First-principles data

compound, symmetry, system, functional, net μ_spin per cell [μ_B], largest local magnetic moment (spin contribution) [μ_B]
SiSSe, P-1, "As substituting for S, 1 in 12", r2SCAN+D3(BJ), 1, 0.387
ferrous sulfate, "Pnma, No. 62", "Li_i (q = 0), simulation box of 48 atoms", SOGGA, 31, 3.532
anatase (titanium dioxide), -, "Mg_Ti, on 1 of 10 sublattice sites", DFT (r2SCAN), 2, 0.193
CrIn2ScS6, "R3, No. 146", "Cr_Sc (q = 0), simulation box of 40 atoms", DFT (PBEsol), 15, 2.789